Calculated properties

monoclinic rubidium europium fluoride RbEu2F8 [#12] by r²SCAN -> energy above the convex hull 1 meV atom⁻¹, atomization energy per atom 4.58 eV per atom, N(E_F) 0.84 per eV per atom, Sommerfeld constant without mass enhancement 21.8 mJ/(mol K²), volumetric mass density 5.45 g cm⁻³
orthorhombic intermetallic V3RuRh2 [#65] by r²SCAN -> energy above the convex hull 72 meV atom⁻¹, atomization energy per atom 5.53 eV per atom, N(E_F) 0.87 per eV per atom, Sommerfeld constant without mass enhancement 12.30 mJ/(mol K²), volumetric mass density 9.37 g cm⁻³
tetragonal intermetallic Ti2V2Mn [#139] by r²SCAN -> energy above the convex hull 83 meV atom⁻¹, atomization energy per atom 4.40 eV per atom, N(E_F) 1.21 per eV per atom, Sommerfeld constant without mass enhancement 14.25 mJ/(mol K²), volumetric mass density 5.70 g cm⁻³
hexagonal Ti4SiC2S [#187] by r²SCAN -> energy above the convex hull 33 meV atom⁻¹, atomization energy per atom 6.33 eV per atom, N(E_F) 0.36 per eV per atom, Sommerfeld constant without mass enhancement 6.80 mJ/(mol K²), volumetric mass density 4.51 g cm⁻³
monoclinic intermetallic Ca6Pd3Cu [#11] by r²SCAN -> energy above the convex hull 87 meV atom⁻¹, atomization energy per atom 3.28 eV per atom, N(E_F) 0.48 per eV per atom, Sommerfeld constant without mass enhancement 11.4 mJ/(mol K²), volumetric mass density 3.79 g cm⁻³
Ti3Si [Cmcm] by r²SCAN -> energy above the convex hull 47 meV atom⁻¹, atomization energy per atom 5.17 eV per atom, N(E_F) 0.43 per eV per atom, Sommerfeld constant without mass enhancement 4.08 mJ/(mol K²), volumetric mass density 4.58 g cm⁻³
monoclinic intermetallic La8AgZn2 [#12] by r²SCAN -> energy above the convex hull 19 meV atom⁻¹, atomization energy per atom 3.55 eV per atom, N(E_F) 0.87 per eV per atom, Sommerfeld constant without mass enhancement 22.7 mJ/(mol K²), volumetric mass density 6.47 g cm⁻³
monoclinic intermetallic Y6ScAl2 [#12] by r²SCAN -> energy above the convex hull 58 meV atom⁻¹, atomization energy per atom 4.16 eV per atom, N(E_F) 0.75 per eV per atom, Sommerfeld constant without mass enhancement 15.84 mJ/(mol K²), volumetric mass density 4.16 g cm⁻³